Computed values

ordered Ga0.5Al0.5As0.75Sb0.25 in C2 by GFN1-xTB (tight binding) → unit cell volume (16 atoms) 381.9 Å³
AgPt8 in I4/mmm by GFN1-xTB (tight binding) → conventional cell volume 310.4 Å³, number of atoms in the cell 18, volume per atom 17.24 Å³
M'-YTaO4 in P2/c by PBEsol → unit cell volume (Z = 2) 144.6 Å³
rock-salt caesium fluoride by r2SCAN+rVV10 → volume of the unit cell (8 atoms) 211.3 Å³
AlGaNSb in Pmm2 by PET-OMat-S (machine-learned potential) → cell volume 75.92 Å³, number of atoms in the cell 4
Ta2Bi2MnO9 in Cmc21 by PBE+U → cell volume V 752.1 Å³, number of formula units Z 4
Ti2Rh6B in Fm-3m by r2SCAN → unit cell volume 481.0 Å³, number of atoms in the cell 36, volume per atom 13.36 Å³
Ti3C2F in P-4m2 by PBE → unit-cell volume 70.21 Å³, number of atoms in the cell 6
RhZr4Ge in I422 by r2SCAN → cell volume V (Z = 2) 237.7 Å³
PtFeP4 in P21/c by r2SCAN → cell volume V (Z = 2) 176.5 Å³
CuSn2Te2F2 in P-4m2 by PBEsol → unit cell volume (7 atoms) 147.8 Å³
Ga5NPAs3 in Imm2 by HSE06 → cell volume (20 atoms) 393.1 Å³, volume per atom 19.66 Å³
Sn2Si4CGe5 in P3m1 by PBE → conventional cell volume (Z = 1) 268.6 Å³
Ga3InP3As in P3m1 by PET-OMat-S (machine-learned potential) → unit cell volume 183.8 Å³, number of formula units Z 1
ZrN (zirconium(III) nitride) in P63/mmc by r2SCAN → unit cell volume (Z = 2) 48.22 Å³, volume per atom 12.06 Å³
TaNbPd6 in P-6m2 by PBEsol → volume of the conventional unit cell 119.8 Å³, number of formula units Z 1, volume per atom 14.98 Å³
YbSb2O4Cl in P4/mmm by r2SCAN → cell volume (8 atoms) 123.0 Å³, volume per atom 15.38 Å³
TiPbBa2O6 in Pmm2 by r2SCAN → volume of the unit cell 144.8 Å³, number of formula units Z 1, volume per atom 14.48 Å³
Mg2TeO5 in C2/c by r2SCAN → unit cell volume (32 atoms) 354.6 Å³
Ca3AsSb in Pm-3m by SevenNet-0 (machine-learned potential) → cell volume (5 atoms) 166.4 Å³, volume per atom 33.27 Å³
wurtzite MgTe in P63mc by PBEsol → volume of the unit cell (Z = 2) 133.6 Å³, volume per atom 33.41 Å³
Al2Ga5Sb7 in I-4m2 by r2SCAN → unit cell volume 813.5 Å³, number of formula units Z 2
Nb4AlSiC2 in P-6m2 by PBEsol → volume of the conventional unit cell 111.9 Å³, number of atoms in the cell 8
BaSrAu2Si4P6 in Pm by HSE06 → cell volume 321.4 Å³, number of formula units Z 1, volume per atom 22.95 Å³